Simulation summary

| Compound | Symmetry | Functional | Result |
|---|---|---|---|
| ScAuAg | #123 | optB86b-vdW | volume of the unit cell 109.5 Å³; number of formula units Z 2; volume per atom 18.25 Å³ |
| Li8SnGeO8 | Amm2 | DFT (PBEsol) | conventional cell volume 361.7 Å³; number of atoms in the cell 36 |
| ScNi5 | #191 | DFT (r2SCAN) | cell volume 74.94 Å³; number of formula units Z 1; volume per atom 12.49 Å³ |
| Sr2NCl | R-3m | DFT (PBEsol) | cell volume (hexagonal axes) 269.5 Å³; number of atoms in the cell 12 |